Computed values

We ran hybrid DFT (HSE06) on ZrHfCoFeMn2Si4 (P2, monoclinic) (remark: doubtful) and found that its unit cell volume is 147.9 Å³, its number of atoms in the cell is 10 and its volume per atom is 14.79 Å³. When MnMoVGe (F-43m, cubic) is calculated with DFT (r2SCAN) (remark: not the ground state; doubtful), the unit-cell volume (16 atoms) is 220.3 Å³. We ran DFT (r2SCAN) on Sr3SSe2 (Immm, orthorhombic) and found that its cell volume V is 357.1 Å³ and its number of formula units Z is 2. When C20H10N4S2 (P-1, triclinic) is calculated with HSE06+D3(BJ), the cell volume V (36 atoms) is 400.0 Å³. We ran r2SCAN+rVV10 on C14H12Br2N8O4Pd (P-1, triclinic) and found that its unit cell volume (Z = 1) is 444.4 Å³. When SbBiSeTe2 (R3m, rhombohedral) is calculated with PBE+D3(BJ), the unit cell volume (hexagonal axes) is 460.5 Å³ and the number of formula units Z is 3. When ordered Mg0.5Cd1.5Pd (P6/mmm, hexagonal) is calculated with r2SCAN+SOC, the cell volume (6 atoms) is 120.3 Å³. When PtNa2Te2 (Cmc2_1, orthorhombic) is calculated with r2SCAN+rVV10, the cell volume (Z = 4) is 535.0 Å³ and the volume per atom is 26.75 Å³. When Ga2ZnIr2RuGe2 (Pnna, orthorhombic) is calculated with DFT (r2SCAN), the unit cell volume is 479.4 Å³ and the number of atoms in the cell is 32. When Rh5Co (Pmmm, orthorhombic) is calculated with DFT (r2SCAN), the conventional cell volume is 80.16 Å³, the number of atoms in the cell is 6 and the volume per atom is 13.36 Å³. When AgV (P2_1/m, monoclinic) is calculated with DFT-PBEsol, the volume of the unit cell (4 atoms) is 59.77 Å³. We ran DFT (r2SCAN) on PtCo3 (Pmmn, orthorhombic) and found that its unit-cell volume (8 atoms) is 95.92 Å³. When Ga3Al2P4Sb (R3m) is calculated with DFT-PBEsol, the cell volume V (hexagonal axes) is 653.7 Å³, the number of formula units Z is 3 and the volume per atom is 21.79 Å³. We ran MACE-MPA-0 (machine-learned potential) on AlIn5N6 (Cm, monoclinic) and found that its volume of the conventional unit cell (24 atoms) is 361.9 Å³. We ran vdW-DF-cx on SnAgAu2 (P4/mmm, tetragonal) and found that its unit cell volume is 76.49 Å³, its number of atoms in the cell is 4 and its volume per atom is 19.12 Å³. When strontium pyroantimonate (Imma, orthorhombic) is calculated with DFT (r2SCAN), the volume of the conventional unit cell is 600.2 Å³ and the number of atoms in the cell is 44.